DFT results

cubic perovskite CaSnO3; PBE0; calculated direct gap Eg,dir: 4.797 eV
InGaP2(001) covered by ZrGa; r²SCAN with HSE06 band edges (remark: this method failed its lab check); n-type SBH: 0.56 eV; p-type SBH: 1.18 eV
tetragonal InTe, +1.6% uniaxial strain parallel to [001]; SCAN; strong optical absorption onset E_onset at 10 μm⁻¹: 1.814 eV; 589 nm reflectivity: 43.55 %; real part of the complex refractive index at 589 nm: 4.706; extinction coefficient k at 589 nm: 0.889; real part of the complex refractive index at 193 nm: 0.994; extinction coefficient k at 193 nm: 2.160
orthorhombic ScRhPtAu (space group No. 47); r2SCAN meta-GGA; elastic constant C11: 275 GPa; elastic constant C12: 148 GPa; elastic constant C13: 149 GPa; elastic constant C22: 265 GPa; elastic constant C23: 145 GPa; elastic constant C33: 269 GPa
Cu4InB6Se6 (space group R-3), (10-11) surface; r2SCAN meta-GGA; surface energy γ: 0.3 J/m2
PdCoO2(01-12) (R-3m)/AlInAs2(100) (P-4m2) [zincblende (110)] interface; r²SCAN+rVV10 (remark: this method failed a lab check: work of separation); work of interfacial separation: 1.84 J/m2
RbUOsO6 (space group Imma); r2SCAN meta-GGA; effective mass of electrons: 2.80 m_0
hexagonal KNbS2 (space group No. 194), T = 300 K; r2SCAN meta-GGA; cubic force at classical thermal amplitudes (% of harmonic): 15; percentage contribution of four-phonon processes to the scattering of heat-carrying phonons: 9; percentage contribution of tunneling to thermal conductivity: 1